DFT results

A (3 1 -2)-oriented surface of monoclinic copper(I) orthovanadate in C2/c, #15 (on: cation) was studied in r2SCAN+U, where its ΔE$_{ads}$(H$_2$O) at a metal/metalloid cation site equals -1.09 eV, its ΔE$_{ads}$(NH$_3$) at a metal/metalloid cation site equals -1.54 eV and its H$_2$O adsorption energy minus NH$_3$ adsorption energy on a metal/metalloid cation equals 0.45 eV.